Computed values

crystal	symmetry	method	theoretical Eg^dir (G0W0+SOC) [eV]	smallest vertical gap minus band gap by single-shot GW including spin-orbit effects [eV]
tetragonal BeTe2Zn	I-42d, no. 122	G₀W₀@r2SCAN (with r2SCAN's spin-orbit coupling added)	2.96	0.06
monoclinic Ba2O6ThZr	C2/m, no. 12	G₀W₀@r2SCAN (with r2SCAN's spin-orbit coupling added)	5.95	0.23
orthorhombic MgO4Zn3	Pmn2_1, no. 31	G₀W₀@r2SCAN (with r2SCAN's spin-orbit coupling added)	3.81	0.00
monoclinic AsGe2P3Zn2	C2, no. 5	G₀W₀@r2SCAN (with r2SCAN's spin-orbit coupling added)	1.95	0.09
CsZnP	P4/nmm	G₀W₀@r2SCAN (with r2SCAN's spin-orbit coupling added)	0.97	0.00
rhombohedral P2S6Sn2	R-3, no. 148	G₀W₀@r2SCAN (with r2SCAN's spin-orbit coupling added)	2.63	0.27
cubic MoN4Sc3	I-43m, no. 217	G₀W₀@r2SCAN (with r2SCAN's spin-orbit coupling added)	1.50	0.00
orthorhombic Ag2KNbSe4	Ama2, no. 40	G₀W₀@r2SCAN (with r2SCAN's spin-orbit coupling added)	2.47	0.00